Calculated properties

Task: estimate the r²SCAN+rVV10 and r²SCAN result for monoclinic BAsO3 [P21/c].
Answer: strongest infrared line 1231 cm-1, strongest infrared line's intensity 1313 km/mol, total infrared intensity 4626 km/mol and highest polar longitudinal frequency 1414 cm-1

Q: What does r²SCAN and HSE06 give for monoclinic Ba2Ag(BO3)2 [C2/m]?
A: The strongest infrared line is 1131 cm-1, the strongest infrared line's intensity is 4643 km/mol, the total infrared intensity is 9270 km/mol and the highest polar longitudinal frequency is 1382 cm-1.

Task: estimate the r²SCAN+rVV10 and r²SCAN result for monoclinic HfTeSe4 [C2/m].
Answer: strongest infrared line 102 cm-1, strongest infrared line's intensity 953 km/mol, total infrared intensity 3377 km/mol and highest polar longitudinal frequency 232 cm-1

Q: What does r2SCAN give for monoclinic BaI2·2H2O [C2/c]?
A: The strongest infrared line is 3560 cm-1, the strongest infrared line's intensity is 1917 km/mol, the total infrared intensity is 6185 km/mol and the highest polar longitudinal frequency is 3584 cm-1.

Task: estimate the r²SCAN and HSE06 result for tetragonal CaAuF4 [I4/mcm].
Answer: strongest infrared line 294 cm-1, strongest infrared line's intensity 468 km/mol, total infrared intensity 1523 km/mol and highest polar longitudinal frequency 503 cm-1

Task: estimate the r2SCAN result for rhombohedral BiScS3 [R3c].
Answer: strongest infrared line 167 cm-1, strongest infrared line's intensity 1027 km/mol, total infrared intensity 4856 km/mol and highest polar longitudinal frequency 354 cm-1

Task: estimate the r²SCAN and HSE06 result for monoclinic La2ScTiS6 [P21/c].
Answer: strongest infrared line 219 cm-1, strongest infrared line's intensity 1232 km/mol, total infrared intensity 7870 km/mol and highest polar longitudinal frequency 407 cm-1

Q: What does r²SCAN+U and HSE06 give for trigonal Cu2GaCrO4 [P-3m1]?
A: The strongest infrared line is 501 cm-1, the strongest infrared line's intensity is 1816 km/mol, the total infrared intensity is 4281 km/mol and the highest polar longitudinal frequency is 771 cm-1.